First-principles data

KBa2BiO [Cmcm]
functional: r2SCAN
volume per atom: 32.4 A^3/atom

WNi3 [Pmmn]
functional: r2SCAN
volume per atom: 11.6 A^3/atom